{"compound": "LiLaSe2", "space_group": "R-3m, No. 166", "method": "HSE06 hybrid DFT", "unit-cell volume (hexagonal axes, 12 atoms) [Å³]": 309.7}
{"compound": "Zn2ZrTiN4", "space_group": "P2/m", "method": "r2SCAN meta-GGA", "unit-cell volume [Å³]": 84.71, "number of atoms in the cell": 8, "volume per atom [Å³]": 10.59}
{"compound": "Heusler Ni2MnSn", "space_group": "Fm-3m, No. 225", "method": "r2SCAN meta-GGA", "unit-cell volume [Å³]": 218.1, "number of atoms in the cell": 16}
{"compound": "Ni4H", "space_group": "P-43m", "method": "r2SCAN meta-GGA", "unit-cell volume (Z = 1) [Å³]": 45.45}
{"compound": "CaIrSn", "space_group": "P-62m, No. 189", "method": "GGA-PBEsol", "unit-cell volume [Å³]": 188.6, "number of atoms in the cell": 9}
{"compound": "NaPb2GdTe4", "space_group": "I4/mmm, No. 139", "method": "r²SCAN+rVV10", "unit-cell volume [Å³]": 526.7, "number of formula units Z": 2}
{"compound": "Ba2GaSe3", "space_group": "C2/m, No. 12", "method": "r2SCAN meta-GGA", "unit-cell volume [Å³]": 841.0, "number of formula units Z": 4}
{"compound": "SrMo2O7", "space_group": "Pa-3, No. 205", "method": "r2SCAN meta-GGA", "unit-cell volume (40 atoms) [Å³]": 996.0}